DFT results

vdW-DF3-opt2 predicts that the (10-11) surface of BaGa3 (P63/mmc) (14.5 Å film) has a workfunction of 3.74 eV.
TASK predicts that a nanosheet of SnZnS2 (parallel-stacked bilayer, S on top of S) (remark: doubtful) has a workfunction of 2.54 eV.
r2SCAN predicts that V5B6(018) surface (Pmma) has a workfunction of 4.71 eV.
r2SCAN predicts that LaIrIn2(010) surface (Cmcm) has a workfunction of 3.12 eV.